Computed values

Crystal  Space group  System  Theory  Remark  Result  measured
Ti₃Pt₄Sb₄  No. 121  -  r2SCAN with spin–orbit coupling  The undoped crystal's own electrons and holes change the coefficient by 10 μV/K or more up to 10¹⁹ per cm³ at 900 K, and the second set's often at heavier doping and lower temperature too. Those values hang on the gap, and on giving electrons and holes the same relaxation time. HSE06 gives these bands a gap of 1.37 eV  thermopower S (undoped, a direction, 600 K) 130 μV/K; thermopower S (undoped, a direction, 900 K) 102 μV/K; intrinsic Seebeck coefficient along the c axis at 600 K -143 μV/K; intrinsic Seebeck coefficient along the c axis at 900 K 7 μV/K  -
wurtzite-stannite Cu₂MnSiSe₄  -  V_Mn⁰ center, Mn-rich  r²SCAN  -  defect formation energy (no ionic relaxation) 2.22 eV  -
TiFePd2  P4/mmm  -  r²SCAN  -  K0 172 GPa  -
Ti2NbB4  Immm  -  r²SCAN  -  volumetric mass density 5.54 g/cm³; energy relative to competing phases 36 meV per atom; E_coh per atom 6.74 eV/atom; DOS(EF) 0.29 per eV per atom  -
BaPd₂InGa  No. 129  -  r²SCAN  -  density of states at the Fermi level 0.54 per eV per atom  -
Hf₂ZrN₄  No. 63  (0 1 1) slab, outermost layer N, subsurface N, Hf, N, Zr and Hf  r²SCAN  -  E − E_VBM of occupied surface states 0.16 eV; directionally averaged tensile surface stress 0.2 N/m  -
CrS  No. 63  -  r²SCAN  -  G-modulus 36 GPa; Young's modulus E 90 GPa  -
SrMnN₂  No. 64  -  r²SCAN  -  maximum sphere-projected spin moment 1.90 μ_B; energy change from the most favourable altermagnetic order to the most favourable competing order -181 meV per magnetic atom  -
Sr₂Fe₂O₅  No. 46  -  r2SCAN+U and HSE06  signs depend on the cell's orientation  e15 -0.48 C/m2; e24 -0.06 C/m2; e31 -0.61 C/m2; e32 -0.15 C/m2; e33 0.30 C/m2  -
Rb₂PtTe₂  No. 71  -  r2SCAN+rVV10  -  mean vibrational wavenumber of the Rb sublattice 71 cm-1; mean vibrational wavenumber of the Pt sublattice 104 cm-1; mean vibrational wavenumber of the Te sublattice 110 cm-1  -
Sn(100)/Lu(0001) stack, fit 2  -  -  r2SCAN+rVV10  -  ideal work of separation 2.61 J/m^2; shortest interfacial contact distance 2.97 Å; contact potential 0.479 eV  -
12R-Ba₄CeMn₃O₁₂  -  at 300 K  r2SCAN+U  -  lattice component of thermal conductivity (κl) 2.9 W/mK; κL (isotopically pure) 2.9 W/mK; lattice thermal conductivity κL for 100 nm grains 2.4 W/mK; thermal diffusivity due to phonons 1.2 mm²/s; CV/V 2.38 MJ/(m³ K); heat-capacity-weighted anharmonic linewidth-to-frequency ratio in percent 1.9  -
Bi₂GeTe₄  No. 166  -  vdW-DF3-opt2  -  calculated minimum direct band gap 0.48 eV  band gap 0.18 eV
Ba₂YCoO₅  No. 14  -  HSE06  -  calculated minimum direct band gap 3.34 eV  -
AuPd₂Sn  No. 119  -  r²SCAN  -  ΔEf -0.33 eV/atom  -
LiMoO₃  No. 161  -  r²SCAN  -  K0 142 GPa  -
fluorite-type PtSn2  Fm-3m  Cr substituting for Pt, 1 in 8  HSE06  -  energy of substitution 1.94 eV  -
Na₃NbS₄  No. 43  (0 1 0) slab, outermost layer S, subsurface NaS₃, from the bulk band edges  HSE06  -  valence band maximum below the vacuum level 6.91 eV  -
Ti₃SnO₈  No. 3  -  r²SCAN  -  G-modulus 92.2 GPa; Young's modulus E 242 GPa; Poisson's ratio ν 0.31; volumetric mass density 5.07 g/cm³; B 217 GPa; universal elastic anisotropy index 0.22  -
Ca₃Ti₅O₁₂  No. 167  -  derived from Berry phases for the Born charges (r2SCAN+U)  -  largest principal value of Z*(Ti) 5.29 e  -
CoNiAs  P-62m  -  r²SCAN  -  ΔEf -0.11 eV/atom  -
amorphous Sb17Sn5Se78  -  -  r2SCAN+rVV10  a learned potential made the glass  static dielectric constant ε0 14.3  -
RbGa3O5  Pmma  -  r²SCAN  -  K0 147 GPa  -
HfNiSi  F-43m  at 600 K  r²SCAN  -  median heat-carrier MFP 200 nm; median group speed of heat-conducting phonon modes 3.1 km s⁻¹; median heat-carrier lifetime 61 ps  -
YRhGe  Pnma  -  r²SCAN  -  superconducting gap Δ 0.027 meV; London penetration depth λL 77 nm; coherence length 2300 nm; electronic specific heat coefficient γ including electron-phonon enhancement 3.8 mJ/(K² mol of formula units); total DOS at the Fermi level (both spins) 0.39 per eV per atom; plasma frequency ωp 3.0 eV  -
La₂Pd₄Ge₃As  No. 99  (0 0 1) slab  r²SCAN  -  γ_surf 1.09 J/m^2  -
Mg2HfIn  P4/mmm  -  MACE-MPA-0 (machine-learned potential)  -  K0 68 GPa  -
KPbMoF6  P-31c  -  r2SCAN+U shifted to the HSE06 gap  -  n∞ 1.60; ion-clamped dielectric constant 2.57; index of refraction n for 589 nm light 1.63; long-wavelength refractive-index anisotropy 0.055; birefringence (λ = 589 nm) 0.057; Abbe number 34  -
Ac4BiTe3  I4/mmm  -  r2SCAN+rVV10  -  V/N 37.9 Å³/atom  -
C₆H₁₁NO₂  No. 2  -  HSE06+BSE  -  EB of the lowest-lying direct exciton 3.206 eV; n at 589 nm including e–h interaction 1.696  -
KAgBr6  P-1  -  r2SCAN+rVV10  -  shortest Br–Br distance 2.39 Å; shortest Ag–Br bond length 2.51 Å; shortest K–Br bond length 3.21 Å  -
Sc₂C(0001)/AlSb(111)B stack  -  -  r2SCAN+rVV10  this method failed a lab check: work of separation  ideal work of separation 2.55 J/m^2  -